Calculated properties

GGA-PBEsol predicts that Cs2SnBr4I2 [I4/mmm] has an isotropic shear modulus μ (Hill approximation) of 5.56 GPa, a Young's modulus (Voigt–Reuss–Hill average) of 14.26 GPa, a single-crystal elastic constant C11 of 18.40 GPa, a single-crystal elastic constant C12 of 5.32 GPa, a single-crystal elastic constant C13 of 9.03 GPa and a single-crystal elastic constant C33 of 14.71 GPa.

EAM (force field) gives PtCu2Al [F-43m] a single-crystal elastic constant C11 of 135.2 GPa, a single-crystal elastic constant C12 of 136.6 GPa and a single-crystal elastic constant C44 of 71.72 GPa.

rev-vdW-DF2 predicts that AsS2 [P-3m1, trigonal] has a near-Fermi-level density of states (DOS, window half-width ≈ 0.2 eV) of 0.474 states/eV per atom, a Fermi-surface average of v_F of 4.730 10⁵ m/s and a ΔE relative to C2/m of 85.17 meV/atom.

GGA-PBEsol gives SrW2Si2C [P4/mmm, tetragonal] a single-crystal elastic constant C33 of 242.6 GPa, a single-crystal elastic constant C44 of 94.53 GPa, a direction-averaged ω_p of 3.708 eV, an ab-plane unscreened plasma frequency of 4.252 eV, a Drude plasma frequency for light polarized along c of 2.255 eV and an orientationally averaged ρλ figure of merit of 16.69 10⁻¹⁶ Ω m².